| formula | symmetry | method | incompressibility [GPa] |
|---|---|---|---|
| hexagonal tricopper silicide | P6_3/mmc, #194 | r2SCAN meta-GGA | 165 |